When cubic AlCuAuHf (space group F-43m, cubic) is calculated with r2SCAN+SOC, the volume of the conventional unit cell (16 atoms) is 260.1 Å³.